{"compound": "NaPd3S4", "space_group": "Pm-3n", "method": "DFT-r2SCAN", "shear modulus [GPa]": 15, "Young's modulus [GPa]": 43}
{"compound": "V2Ag3Sb4", "space_group": "P63/mmc", "method": "DFT-r2SCAN", "states at the Fermi level per eV per atom of its element (V 3d)": 0.81, "states at the Fermi level per eV per atom of its element (Ag 4d)": 0.068, "states at the Fermi level per eV per atom of its element (Sb 5s)": 0.012, "states at the Fermi level per eV per atom of its element (Sb 5p)": 0.32}
{"compound": "Cu3AsS", "space_group": "P2_1/m", "method": "DFT-r2SCAN", "calculated band gap [eV]": 0.00}
{"compound": "HfZr2Se3S3", "space_group": "P1", "method": "SCAN+rVV10", "volume [Å³/atom]": 24.2}
{"compound": "Ga4GeSb2Se", "space_group": "I-42m", "method": "DFT-r2SCAN", "Frohlich coupling (hole)": 0.14, "Frohlich coupling (electron)": 0.047}
{"compound": "PbGe3Si", "space_group": "Imm2", "method": "DFT-r2SCAN", "lattice constant a [Å]": 4.134, "lattice constant b [Å]": 4.138, "lattice constant c [Å]": 29.75, "density [g/cm³]": 5.914, "mean distance to the nearest neighbour [Å]": 2.508, "shortest distance from Ge to its first shell of neighbours [Å]": 2.452}
{"compound": "KTbP4O12", "space_group": "P2_1", "method": "DFT-r2SCAN", "elastic constant (C44) [GPa]": 32.5, "elastic constant (C55) [GPa]": 55.5, "elastic constant (C66) [GPa]": 43.9, "elastic constant (C15) [GPa]": -8.7, "elastic constant (C25) [GPa]": -13.5, "elastic constant (C35) [GPa]": 2.3}
{"compound": "Y3Te2S", "space_group": "P-3m1", "method": "r²SCAN+rVV10", "volume [Å³/atom]": 26.1}